Computed values

Ag3Ga (Imm2) was studied in r2SCAN meta-GGA, where its field gradient Vzz (Ga) equals 2.15 ×10²¹ V/m², its field gradient's asymmetry (Ga) equals 0.92, its quadrupole coupling size (Ga) equals 8.87 MHz and its highest NQR line (Ga) equals 5.02 MHz. Within r2SCAN+rVV10, KAmSe2 (R-3m) is found to have a field gradient Vzz (K) of -1.16 ×10²¹ V/m², a field gradient's asymmetry (K) of 0.00, a quadrupole coupling size (K) of 1.69 MHz, a highest NQR line (K) of 0.847 MHz, a field gradient Vzz (Se) of 2.18 ×10²¹ V/m² and a field gradient's asymmetry (Se) of 0.00. Within r2SCAN meta-GGA, Ti6GaSn (Pm-3) is found to have a field gradient Vzz (Ti) of -0.51 ×10²¹ V/m², a field gradient's asymmetry (Ti) of 0.89, a quadrupole coupling size (Ti) of 3.06 MHz, a highest NQR line (Ti) of 0.599 MHz, a field gradient Vzz (Ga) of 0.00 ×10²¹ V/m² and a field gradient Vzz (Sn) of 0.00 ×10²¹ V/m². SrAgGa4 (Cmcm) was studied in r2SCAN meta-GGA, where its field gradient Vzz (Sr) equals 2.42 ×10²¹ V/m², its field gradient's asymmetry (Sr) equals 0.31, its quadrupole coupling size (Sr) equals 17.9 MHz, its highest NQR line (Sr) equals 2.95 MHz, its field gradient Vzz (Ag) equals -0.96 ×10²¹ V/m² and its field gradient's asymmetry (Ag) equals 0.28. La5In2Ge2 (Cmce) was studied in r2SCAN meta-GGA, where its field gradient Vzz (In) equals 10.8 ×10²¹ V/m², its field gradient's asymmetry (In) equals 0.33, its quadrupole coupling size (In) equals 201 MHz, its highest NQR line (In) equals 33.2 MHz, its field gradient Vzz (Ge) equals 9.03 ×10²¹ V/m² and its field gradient's asymmetry (Ge) equals 0.10. Within r2SCAN meta-GGA, Ba3Sr2Pd (Immm) is found to have a field gradient Vzz (Sr) of -1.30 ×10²¹ V/m², a field gradient's asymmetry (Sr) of 0.04, a quadrupole coupling size (Sr) of 9.62 MHz, a highest NQR line (Sr) of 1.60 MHz, a field gradient Vzz (Pd) of -0.35 ×10²¹ V/m² and a field gradient's asymmetry (Pd) of 0.52. GeWO4 (C2/c) was studied in r2SCAN+U, where its field gradient Vzz (Ge) equals 11.8 ×10²¹ V/m², its field gradient's asymmetry (Ge) equals 0.51, its quadrupole coupling size (Ge) equals 56.1 MHz, its highest NQR line (Ge) equals 9.15 MHz, its field gradient Vzz (W) equals -19.2 ×10²¹ V/m² and its field gradient's asymmetry (W) equals 0.66. Within r2SCAN+rVV10, LaPdBi2 (I4/mmm) is found to have a field gradient Vzz (La) of -1.83 ×10²¹ V/m², a field gradient's asymmetry (La) of 0.00, a quadrupole coupling size (La) of 9.14 MHz, a highest NQR line (La) of 1.96 MHz, a field gradient Vzz (Pd) of 3.08 ×10²¹ V/m² and a field gradient's asymmetry (Pd) of 0.00. Within r2SCAN+rVV10, La8Ge3PTe4 (R-3m) is found to have a field gradient Vzz (Ge) of 1.24 ×10²¹ V/m², a field gradient's asymmetry (Ge) of 0.26, a quadrupole coupling size (Ge) of 5.87 MHz, a highest NQR line (Ge) of 0.973 MHz, a field gradient Vzz (P) of 0.58 ×10²¹ V/m² and a field gradient's asymmetry (P) of 0.00. TlPuV2O8 (C2/m) was studied in r2SCAN+U, where its field gradient Vzz (Tl) equals -7.58 ×10²¹ V/m², its field gradient's asymmetry (Tl) equals 0.26, its field gradient Vzz (V) equals -3.05 ×10²¹ V/m², its field gradient's asymmetry (V) equals 0.67, its quadrupole coupling size (V) equals 3.83 MHz and its highest NQR line (V) equals 0.783 MHz. Within r2SCAN meta-GGA, Pd2Au3Sn8 (P2/m) is found to have a field gradient Vzz (Pd) of -4.70 ×10²¹ V/m², a field gradient's asymmetry (Pd) of 0.85, a quadrupole coupling size (Pd) of 75.0 MHz and a highest NQR line (Pd) of 20.3 MHz. ordered K0.5Li0.5Te (Pnma) was studied in r2SCAN+rVV10, where its field gradient Vzz (K) equals 0.93 ×10²¹ V/m², its field gradient's asymmetry (K) equals 0.09, its quadrupole coupling size (K) equals 1.36 MHz, its highest NQR line (K) equals 0.679 MHz, its field gradient Vzz (Li) equals 0.038 ×10²¹ V/m² and its field gradient's asymmetry (Li) equals 0.47. Within r2SCAN meta-GGA, ZrCoGe (Pnma) is found to have a field gradient Vzz (Zr) of -3.24 ×10²¹ V/m², a field gradient's asymmetry (Zr) of 0.56, a quadrupole coupling size (Zr) of 13.8 MHz, a highest NQR line (Zr) of 3.92 MHz, a field gradient Vzz (Co) of 4.13 ×10²¹ V/m² and a field gradient's asymmetry (Co) of 0.93. Within r2SCAN meta-GGA, Y2RuIrZn (Imm2) is found to have a field gradient Vzz (Zn) of 9.87 ×10²¹ V/m², a field gradient's asymmetry (Zn) of 0.47, a quadrupole coupling size (Zn) of 29.1 MHz and a highest NQR line (Zn) of 8.39 MHz. Within r2SCAN meta-GGA, VNi6Cu (P-6m2) is found to have a field gradient Vzz (V) of -0.73 ×10²¹ V/m², a field gradient's asymmetry (V) of 0.07, a quadrupole coupling size (V) of 0.918 MHz, a highest NQR line (V) of 0.197 MHz, a field gradient Vzz (Cu) of 0.71 ×10²¹ V/m² and a field gradient's asymmetry (Cu) of 0.15. Within r2SCAN meta-GGA, BaSi2P2 (P42mc) is found to have a field gradient Vzz (P) of -6.47 ×10²¹ V/m² and a field gradient's asymmetry (P) of 0.92. Sc2As (Pnma) was studied in r2SCAN meta-GGA, where its field gradient Vzz (As) equals 5.99 ×10²¹ V/m², its field gradient's asymmetry (As) equals 0.33, its quadrupole coupling size (As) equals 45.0 MHz and its highest NQR line (As) equals 22.9 MHz. Ca2Pd2AgAu5 (P4/mbm) was studied in r2SCAN meta-GGA, where its field gradient Vzz (Ca) equals -2.16 ×10²¹ V/m², its field gradient's asymmetry (Ca) equals 0.60, its quadrupole coupling size (Ca) equals 2.13 MHz, its highest NQR line (Ca) equals 0.438 MHz, its field gradient Vzz (Pd) equals -9.64 ×10²¹ V/m² and its field gradient's asymmetry (Pd) equals 0.42. Nb2CuC (P63/mmc) was studied in r2SCAN meta-GGA, where its field gradient Vzz (Nb) equals 4.73 ×10²¹ V/m², its field gradient's asymmetry (Nb) equals 0.00, its quadrupole coupling size (Nb) equals 36.6 MHz, its highest NQR line (Nb) equals 6.11 MHz, its field gradient Vzz (Cu) equals -6.30 ×10²¹ V/m² and its field gradient's asymmetry (Cu) equals 0.00. Within r2SCAN+U, MgCr4O8 (R-3m) is found to have a field gradient Vzz (Mg) of -0.28 ×10²¹ V/m², a field gradient's asymmetry (Mg) of 0.00, a quadrupole coupling size (Mg) of 1.34 MHz and a highest NQR line (Mg) of 0.401 MHz. ScAl (Pbam) was studied in r2SCAN meta-GGA, where its field gradient Vzz (Sc) equals 0.25 ×10²¹ V/m², its field gradient's asymmetry (Sc) equals 0.89, its quadrupole coupling size (Sc) equals 1.35 MHz, its highest NQR line (Sc) equals 0.265 MHz, its field gradient Vzz (Al) equals 1.16 ×10²¹ V/m² and its field gradient's asymmetry (Al) equals 0.52. AlWO4 (P21/c) was studied in r2SCAN+U, where its field gradient Vzz (Al) equals 0.93 ×10²¹ V/m², its field gradient's asymmetry (Al) equals 0.97, its quadrupole coupling size (Al) equals 3.29 MHz, its highest NQR line (Al) equals 0.875 MHz, its field gradient Vzz (W) equals -32.5 ×10²¹ V/m² and its field gradient's asymmetry (W) equals 0.20. Within r2SCAN+rVV10, CaCd3Br8 (R-3m) is found to have a field gradient Vzz (Ca) of 0.48 ×10²¹ V/m², a field gradient's asymmetry (Ca) of 0.00, a quadrupole coupling size (Ca) of 0.470 MHz, a highest NQR line (Ca) of 0.101 MHz, a field gradient Vzz (Cd) of 1.24 ×10²¹ V/m² and a field gradient's asymmetry (Cd) of 0.61. Within r2SCAN meta-GGA, CaSnN2 (I-42d) is found to have a field gradient Vzz (Ca) of 5.51 ×10²¹ V/m², a field gradient's asymmetry (Ca) of 0.00, a quadrupole coupling size (Ca) of 5.43 MHz, a highest NQR line (Ca) of 1.16 MHz, a field gradient Vzz (Sn) of 8.17 ×10²¹ V/m² and a field gradient's asymmetry (Sn) of 0.00.